DFT results

LaRhAl4Si2 [P4/mmm] by r²SCAN → superconducting gap 0.11 meV, London penetration depth 62 nm, coherence length 730 nm, Sommerfeld coefficient with phonon enhancement 8.5 mJ/(K² mol of formula units), states of both spins at Fermi level 0.31 per eV per atom, plasma energy 3.8 eV
Hf6CoBi2 [P-62m] by PBEsol+SOC → superconducting gap 0.071 meV, London penetration depth 75 nm, coherence length 740 nm, Sommerfeld coefficient with phonon enhancement 18 mJ/(K² mol of formula units), states of both spins at Fermi level 0.59 per eV per atom, plasma energy 3.2 eV
Zr5GeSb3 [P6_3/mcm] by r²SCAN → superconducting gap 0.038 meV, London penetration depth 84 nm, coherence length 1400 nm, Sommerfeld coefficient with phonon enhancement 14 mJ/(K² mol of formula units), states of both spins at Fermi level 0.47 per eV per atom, plasma energy 2.8 eV
La3Ta2N6 [I4/mmm] by PBEsol+SOC → superconducting gap 1.1 meV, gap spread 31 %, London penetration depth 98 nm, coherence length 43 nm, Sommerfeld coefficient with phonon enhancement 12 mJ/(K² mol of formula units), states of both spins at Fermi level 0.26 per eV per atom